Computed values

| crystal | symmetry | case | observed | functional | theoretical band gap [eV] |
|---|---|---|---|---|---|
| ReCsF6 | R-3m | - | - | DFT-PBE | 0.0 |
| TiNbMo2 | Imm2 | - | - | SCAN | 0.0 |
| α-La2S3 | - | - | La2S3 (phase not stated): band gap 2.8 eV | DFT-PBE | 1.0 |
| Tl2HgSnS4 | I-42m | - | - | r2SCAN+rVV10 | 1.2 |
| MoWGeSi3 | Amm2 | (010) surface plane, 6.8 Å thin film | - | WC | 0.0 |
| BaSrNI | R-3m | - | - | DFT-HSE06 | 2.0 |
| Nb4AgLaO12 | Pmc2_1 | - | - | DFT-HSE06 | 1.9 |
| ScGeS3 | P-31m | - | - | DFT-HSE06 | 1.8 |